Calculated properties

According to r2SCAN, Ce3Ni2B2N3 (I4/mmm) (remark: the magnetic order is undecided) has a total moment μ_tot of 1.97 μB per formula unit.
According to HSE06, V4O7 (P-1) has a total moment μ_tot of 0.00 μB per formula unit.
At the r²SCAN+U level, Ni₅O₈ (C2/m, #12) shows a total moment μ_tot of 0.00 μB per formula unit.
At the r²SCAN+rVV10 level, Cd₂BeTe₃ (Cc, #9) shows a total moment μ_tot of 0.00 μB per formula unit.